DFT results

Within PBEsol, ditantalum pentoxide (Ta2O5) (space group Pmmn) (+1.5% isotropic strain within the (100) plane) (remark: doubtful) is found to have a hole effective mass m_h* harmonically averaged over directions of 2.340 m₀.

Within r2SCAN, the scandium aluminum indium nitride Sc2AlIn3N6 (space group P2/m) (remark: doubtful) is found to have a hole effective mass m_h* harmonically averaged over directions of 0.673 m₀.

Within r2SCAN, dilithium cyanamide (Li2CN2) (space group I4/mmm) (+1.5% isotropic strain within the (001) plane) is found to have a hole effective mass m_h* harmonically averaged over directions of 1.151 m₀, a strain-induced change in total energy of 1.049 meV/atom and an average in-plane stress (tensile positive) of 0.987 GPa.

Within TPSS, fluorite calcium difluoride is found to have a hole effective mass m_h* harmonically averaged over directions of 1.961 m₀.

Within PBE, YInBN3 (space group I4mm) (remark: doubtful: the gap is so narrow that the bands may be inverted) is found to have a hole effective mass m_h* harmonically averaged over directions of 0.331 m₀.

Within PBEsol, the strontium copper selenide SrCu2Se2 (space group I4/mmm) (remark: doubtful) is found to have a hole effective mass m_h* harmonically averaged over directions of 1.137 m₀.

Within PBEsol, the magnesium zinc sulfide MgZn2S3 (space group I-4m2) is found to have a hole effective mass m_h* harmonically averaged over directions of 0.453 m₀.

Within r2SCAN, tetragonal Ruddlesden-Popper Sr3Hf2O7 (at p = 6 GPa) is found to have a hole effective mass m_h* harmonically averaged over directions of 1.367 m₀.

the gallium aluminum nitride GaAl3N4 (space group I-42m) (-3% isotropic strain within the (100) plane) was studied in GLLB-SC (remark: doubtful), where its hole effective mass m_h* harmonically averaged over directions equals 0.697 m₀.

Within LAK, Sn2GeSi (space group P-4m2) is found to have a hole effective mass m_h* harmonically averaged over directions of 0.084 m₀.

Within PBEsol, antiperovskite potassium auride oxide (remark: doubtful) is found to have a hole effective mass m_h* harmonically averaged over directions of 1.971 m₀.

GeHf3O8 (space group C2) was studied in r2SCAN+rVV10 (remark: doubtful), where its hole effective mass m_h* harmonically averaged over directions equals 1.940 m₀.